Ba3As2O8 [R-3m]; HSE06; unit cell volume (hexagonal axes, Z = 3): 620.4 Å³